Simulation summary

cubic TaPb2RuO6 (Fm-3m); SevenNet-l3i5 (machine-learned potential); volume of the conventional unit cell 528.5 Å³; number of formula units Z 4
cubic Rh2BeO4 (Fd-3m); r²SCAN; unit cell volume 536.5 Å³; number of formula units Z 8
monoclinic Ag2KCs3Sb2 (Pm); PBE; unit cell volume (8 atoms) 335.0 Å³; volume per atom 41.88 Å³
hexagonal Cd2Ca (P63/mmc); r²SCAN+SOC; unit cell volume (Z = 4) 298.6 Å³
orthorhombic Al4Mn3 (Immm); revTPSS; volume of the unit cell 182.6 Å³; number of atoms in the cell 14
cubic AgRuO3 (Fd-3m); LDA; conventional cell volume (80 atoms) 966.6 Å³
rhombohedral PdFe3 (R-3m); MACE-MPA-0 (machine-learned potential); unit-cell volume (hexagonal axes) 156.7 Å³; number of formula units Z 3
pyrite-type iridium disulfide; HSE12+SOC; unit cell volume 182.8 Å³; number of atoms in the cell 12
rhombohedral nickel monocarbide (R-3m); r²SCAN+rVV10; conventional cell volume (hexagonal axes) 213.6 Å³; number of atoms in the cell 24
CsCl-type GaCo; PBEsol; volume of the unit cell (Z = 1) 22.90 Å³
CTe2 (Pnma); PET-OMat-S+D3(BJ) (machine-learned potential); unit cell volume 382.0 Å³; number of formula units Z 4; volume per atom 31.84 Å³
monoclinic Pd5NiC2 (C2); HSE03; cell volume (16 atoms) 200.6 Å³; volume per atom 12.54 Å³
BaZrO3 (I4/mcm); PBEsol; unit cell volume 291.8 Å³; number of atoms in the cell 20
orthorhombic Al5Nb (Amm2); SOGGA11; conventional cell volume (12 atoms) 200.8 Å³; volume per atom 16.73 Å³
D022 Ni3V (I4/mmm); RPBE; unit-cell volume 92.16 Å³; number of formula units Z 2
perovskite-type rubidium niobate (Amm2); MACE-MPA-0 (machine-learned potential); volume of the conventional unit cell 146.0 Å³; number of atoms in the cell 10